With r2SCAN, we obtain for Zr3O2 (space group R-3c) a cell volume V (hexagonal axes, 30 atoms) of 431.4 Å³.
With SOGGA11, we obtain for ThBi intermetallic (space group P63/mmc, no. 194) a volume of the unit cell (Z = 2) of 135.2 Å³ and a volume per atom of 33.80 Å³.
Calculations on the indium gallium aluminum nitride InGa4AlN6 (space group P3, no. 143) with LDA yield a cell volume of 141.4 Å³ and a number of atoms in the cell of 12.
Calculations on Eu4O4SSe (space group C2/m, no. 12) with r2SCAN yield a unit cell volume (Z = 2) of 362.3 Å³ and a volume per atom of 18.12 Å³.
With r²SCAN+U, we obtain for LiO5SiU (space group C2/c, no. 15) a cell volume of 448.3 Å³, a number of atoms in the cell of 32 and a volume per atom of 14.01 Å³.
Calculations on ordered Cd0.75Zn0.25S0.25Se0.75 (space group Pm, no. 6) with PBE yield a unit cell volume (8 atoms) of 216.3 Å³.
Calculations on MgSc2Te4 (space group Fd-3m) with r²SCAN+rVV10 yield a cell volume (56 atoms) of 1752 Å³ and a volume per atom of 31.28 Å³.
With PET-OMat-S+D3(BJ) (machine-learned potential), we obtain for the cesium strontium calcium phosphide Cs5SrCaP3 (space group I-4m2, no. 119) a cell volume (20 atoms) of 752.0 Å³.